DFT results

| Compound | Symmetry | Functional | Result |
|---|---|---|---|
| Ag$_{4}$Ba$_{2}$Bi$_{3}$Sn | P$\bar{4}$m2, tetragonal | r2SCAN+rVV10 | energy above hull 24 meV/atom; cohesive energy 3.28 eV/atom; states at Fermi level 0.32 per eV per atom; unenhanced Sommerfeld coefficient 7.7 mJ/(mol K²); density 8.55 g/cm³; formation energy with spin-orbit coupling -0.452 eV/atom |
| MoP$_{2}$Ru$_{3}$ | Pmc2$_{1}$, orthorhombic | r2SCAN meta-GGA | energy above hull 0.0 meV/atom; cohesive energy 5.76 eV/atom; states at Fermi level 0.34 per eV per atom; unenhanced Sommerfeld coefficient 4.80 mJ/(mol K²); density 9.61 g/cm³ |
| Ba2Zn4Ge3Bi | P-4m2 | r2SCAN meta-GGA | energy above hull 47 meV/atom; cohesive energy 2.81 eV/atom; states at Fermi level 0.20 per eV per atom; unenhanced Sommerfeld coefficient 4.7 mJ/(mol K²); density 6.87 g/cm³; formation energy with spin-orbit coupling -0.415 eV/atom |
| AuCaSi$_{3}$Sr | Fmmm, orthorhombic | r2SCAN meta-GGA | energy above hull 11 meV/atom; cohesive energy 4.23 eV/atom; states at Fermi level 0.12 per eV per atom; unenhanced Sommerfeld coefficient 1.74 mJ/(mol K²); density 5.04 g/cm³; formation energy with spin-orbit coupling -0.692 eV/atom |
| Pt$_{5}$RhTe$_{12}$ | C2/m, monoclinic | r2SCAN+rVV10 | energy above hull 14 meV/atom; cohesive energy 4.12 eV/atom; states at Fermi level 0.13 per eV per atom; unenhanced Sommerfeld coefficient 5.4 mJ/(mol K²); density 9.22 g/cm³; formation energy with spin-orbit coupling -0.412 eV/atom |
| SnVZr | I4/mmm, tetragonal | r2SCAN meta-GGA | energy above hull 53 meV/atom; cohesive energy 4.94 eV/atom; states at Fermi level 0.36 per eV per atom; unenhanced Sommerfeld coefficient 2.55 mJ/(mol K²); density 7.14 g/cm³; formation energy with spin-orbit coupling -0.399 eV/atom |
| AgLuSi | P$\bar{6}$2m, hexagonal | r2SCAN meta-GGA | energy above hull 0.0 meV/atom; cohesive energy 4.55 eV/atom; states at Fermi level 0.13 per eV per atom; unenhanced Sommerfeld coefficient 0.93 mJ/(mol K²); density 9.12 g/cm³ |
| GaGe$_{5}$Mn$_{6}$Sc | P$\bar{6}$m2, hexagonal | r2SCAN meta-GGA | energy above hull 19 meV/atom; cohesive energy 3.79 eV/atom; states at Fermi level 0.38 per eV per atom; unenhanced Sommerfeld coefficient 11.6 mJ/(mol K²); density 7.21 g/cm³ |